First-principles data

With DFT (r2SCAN), we obtain for MnGe4Te5 in Pmn21 a mass per unit volume of 5.61 g/cm^3, a signed distance to the hull of all other phases (positive above) of 40 meV per atom and a cohesive energy Ec of 3.14 eV atom⁻¹. With r2SCAN+D3, we obtain for NSO3F3 in P1 a mass per unit volume of 2.40 g/cm^3. Calculations on NaMg2PBr2 in P-3m1 with r2SCAN+rVV10 yield a mass per unit volume of 3.23 g/cm^3, a signed distance to the hull of all other phases (positive above) of 56 meV per atom and a cohesive energy Ec of 3.19 eV atom⁻¹. Calculations on Ba3P14 in R32 with r2SCAN+rVV10 yield a mass per unit volume of 3.15 g/cm^3, a signed distance to the hull of all other phases (positive above) of 157 meV per atom and a cohesive energy Ec of 3.78 eV atom⁻¹. Calculations on CuTaO3 (copper tantalum oxide) in R-3c with DFT (r2SCAN) yield a mass per unit volume of 8.83 g/cm^3, a signed distance to the hull of all other phases (positive above) of 80 meV per atom and a cohesive energy Ec of 6.28 eV atom⁻¹. With r2SCAN+rVV10, we obtain for RbGeBr3 (rubidium germanium bromide) in Amm2 a mass per unit volume of 3.97 g/cm^3 and a cohesive energy Ec of 3.04 eV atom⁻¹. With r2SCAN+rVV10, we obtain for ThGe in Fm-3m a mass per unit volume of 9.03 g/cm^3, a cohesive energy Ec of 6.09 eV atom⁻¹ and a density of states at the Fermi level of 0.24 per eV per atom. Measurements on it find a density of 9.17 g/cm³ (NaCl type, X-ray). With DFT (r2SCAN), we obtain for Au3Cd intermetallic in I4/mmm a mass per unit volume of 16.19 g/cm^3, a signed distance to the hull of all other phases (positive above) of -6 meV per atom, a cohesive energy Ec of 2.99 eV atom⁻¹ and a density of states at the Fermi level of 0.27 per eV per atom.